We ran r²SCAN+rVV10 on ScAuRb₂I₆ in Fm-3m and found that its net magnetic moment μ is 0.00 Bohr magnetons per atom. When LuRu2Ge2 in I4/mmm is calculated with r²SCAN+rVV10, the net magnetic moment μ is 0.00 Bohr magnetons per atom. When Mn₄KAsSe₃ in Amm2 is calculated with HSE06, the net magnetic moment μ is 0.00 Bohr magnetons per atom. When In3SeBr3 in Pmc21 is calculated with r²SCAN+rVV10, the net magnetic moment μ is 0.00 Bohr magnetons per atom. We ran HSE06 on Hf₂Lu₂O₇ in P1 and found that its net magnetic moment μ is 0.00 Bohr magnetons per atom. When RbCsGe₂Br₆ in Fm-3m is calculated with HSEsol, the net magnetic moment μ is 0.00 Bohr magnetons per atom. When Pb₃La₅Se in P6₃/mcm is calculated with r2SCAN, the net magnetic moment μ is 0.11 Bohr magnetons per atom. When AuK₃S₃ in Immm is calculated with r²SCAN+rVV10, the net magnetic moment μ is 0.00 Bohr magnetons per atom. When CdMg₂Ca₂ in I4/mmm is calculated with r2SCAN, the net magnetic moment μ is 0.00 Bohr magnetons per atom. We ran HSE06 on HgThAsP in P3m1 and found that its net magnetic moment μ is 0.00 Bohr magnetons per atom. When Mn₄Y₂Ba₂O₁₁ in Cmmm is calculated with r²SCAN+U, the net magnetic moment μ is 0.00 Bohr magnetons per atom. When Rb3CrO4 in P21 is calculated with r²SCAN+U (remark: the magnetic order is undecided), the net magnetic moment μ is 0.12 Bohr magnetons per atom. We ran PBE on Na2ZnSnO4 in Pc and found that its net magnetic moment μ is 0.00 Bohr magnetons per atom. We ran r2SCAN on IrPbCa₂O₆ in P2₁ and found that its net magnetic moment μ is 0.00 Bohr magnetons per atom. When HfTl₂S₃ in P2₁/m is calculated with r²SCAN+rVV10, the net magnetic moment μ is 0.00 Bohr magnetons per atom. We ran r2SCAN on AuMg₂Na in Fm-3m and found that its net magnetic moment μ is 0.00 Bohr magnetons per atom.